First-principles data

Formula, Space group, Functional, Result
MgNi₂O₄, I4₁/a, r2SCAN+U, average atomic basin volume of magnesium from Bader analysis 5.2 Å3; average atomic basin volume of nickel from Bader analysis 7.5 Å3; average atomic basin volume of oxygen from Bader analysis 12.3 Å3
Ta₃WMo₂, P4/mmm, r²SCAN, average atomic basin volume of tantalum from Bader analysis 15.2 Å3; average atomic basin volume of tungsten from Bader analysis 19.0 Å3; average atomic basin volume of molybdenum from Bader analysis 17.7 Å3
Na₈Bi₂Se, Immm, r2SCAN+rVV10, average atomic basin volume of sodium from Bader analysis 11.6 Å3; average atomic basin volume of bismuth from Bader analysis 75.1 Å3; average atomic basin volume of selenium from Bader analysis 58.7 Å3
Sc₄PtGaO, Cmcm, r²SCAN, average atomic basin volume of scandium from Bader analysis 11.6 Å3; average atomic basin volume of platinum from Bader analysis 35.7 Å3; average atomic basin volume of gallium from Bader analysis 32.8 Å3; average atomic basin volume of oxygen from Bader analysis 11.8 Å3
GaAl₂CrS₆, C2/c, r²SCAN, average atomic basin volume of gallium from Bader analysis 10.4 Å3; average atomic basin volume of aluminum from Bader analysis 5.3 Å3; average atomic basin volume of chromium from Bader analysis 9.9 Å3; average atomic basin volume of sulfur from Bader analysis 26.6 Å3
ZrGaSi, Cmcm, r²SCAN, average atomic basin volume of zirconium from Bader analysis 14.4 Å3; average atomic basin volume of gallium from Bader analysis 18.5 Å3; average atomic basin volume of silicon from Bader analysis 19.4 Å3
C8H8N2O4S2, P21/c, r2SCAN+rVV10, average atomic basin volume of carbon from Bader analysis 7.2 Å3; average atomic basin volume of hydrogen from Bader analysis 5.9 Å3; average atomic basin volume of oxygen from Bader analysis 16.0 Å3; average atomic basin volume of nitrogen from Bader analysis 10.6 Å3; average atomic basin volume of sulfur from Bader analysis 31.1 Å3
BaCuCo2F8, P-1, r2SCAN+U, average atomic basin volume of barium from Bader analysis 24.9 Å3; average atomic basin volume of copper from Bader analysis 9.4 Å3; average atomic basin volume of cobalt from Bader analysis 11.2 Å3; average atomic basin volume of fluorine from Bader analysis 14.5 Å3
Ba₂Ti₂O₅, Pmmm, r2SCAN+U, average atomic basin volume of barium from Bader analysis 21.7 Å3; average atomic basin volume of titanium from Bader analysis 11.0 Å3; average atomic basin volume of oxygen from Bader analysis 12.8 Å3
C₁₅H₁₅N₃O₅S, P1̄, r2SCAN+rVV10, average atomic basin volume of carbon from Bader analysis 9.8 Å3; average atomic basin volume of hydrogen from Bader analysis 5.5 Å3; average atomic basin volume of oxygen from Bader analysis 16.8 Å3; average atomic basin volume of nitrogen from Bader analysis 14.0 Å3; average atomic basin volume of sulfur from Bader analysis 5.1 Å3
Mo4Mn2Zn3C3, C2/c, r²SCAN, average atomic basin volume of molybdenum from Bader analysis 14.0 Å3; average atomic basin volume of manganese from Bader analysis 10.7 Å3; average atomic basin volume of zinc from Bader analysis 15.6 Å3; average atomic basin volume of carbon from Bader analysis 9.3 Å3
C12H44Cl12In2N6O4, P-1, r2SCAN+rVV10, average atomic basin volume of nitrogen from Bader analysis 10.2 Å3; average atomic basin volume of hydrogen from Bader analysis 4.3 Å3; average atomic basin volume of indium from Bader analysis 13.5 Å3; average atomic basin volume of carbon from Bader analysis 7.9 Å3; average atomic basin volume of oxygen from Bader analysis 20.3 Å3; average atomic basin volume of chlorine from Bader analysis 32.2 Å3